DFT results

HSE predicts that Cr1 F6 Na1 (P-1) has a theoretical band gap of 2.81 eV.

r²SCAN gives Al2 Cr1 (Pnma) an ε″ (interband, 3 eV) of 15 and an ε″ (interband, 5 eV) of 11.

r2SCAN+rVV10 predicts that a (110)-oriented surface of ordered In0.75Ga0.25Sb (P-43m) (Sb termination above 2 In, from the bulk band edges) has a CBM depth below vacuum of 4.54 eV.

MACE-MPA-0 (machine-learned potential) gives Al1 O3 Sb1 (Cm) a ΔH_f of -2.21 eV/atom.

r²SCAN gives Ag7 Au2 (I4/mmm) (remark: doubtful) a density of states within about 0.2 eV of the Fermi energy of 0.223 states/eV per atom.

HSE predicts that Ca2 O7 V2 (P-1) has a magnetic moment of 0.00 μ_B/atom.

r2SCAN+rVV10 predicts that Fr3 H1 I2 (P-3m1) has a cell volume per atom of 50.0 Å³/atom.

HSE predicts that K2 O9 Si4 (I-4) has a theoretical minimum vertical gap between the valence and conduction bands of 5.81 eV.